First-principles data

At the r²SCAN+U level, BaCoCsF6 (space group #74) shows a magnetic moment of 0.00 μB/formula unit.